monoclinic intermetallic Y$_{2}$Cu$_{7}$In$_{3}$ (space group P2/m)
functional: r2SCAN
partial DOS of Y 4d states at E$_{F}$ per eV and Y atom: 0.89
partial DOS of Cu 3d states at E$_{F}$ per eV and Cu atom: 0.11
partial DOS of In 5s states at E$_{F}$ per eV and In atom: 0.040
partial DOS of In 5p states at E$_{F}$ per eV and In atom: 0.46

NaTl2F3 (space group Immm)
functional: r2SCAN+rVV10
E$_{hull}$: 62 meV per atom
atomization energy per atom: 3.61 eV per atom
density: 7.67 g/cc
DFT+SOC formation energy: -2.133 eV per atom